r2SCAN gives GeMo3Si5 in #107 a cell volume V (18 atoms) of 245.8 Å³.
PET-MAD-S 1.6 (machine-learned potential) gives ZrPd2Au intermetallic in #139 a cell volume V (8 atoms) of 134.7 Å³.
r²SCAN+rVV10 gives Ag6Cu intermetallic in #148 a cell volume V (hexagonal axes, Z = 3) of 340.1 Å³.
r2SCAN predicts that AsMg2Sb3 in #36 has a cell volume V of 781.0 Å³ and a number of atoms in the cell of 24.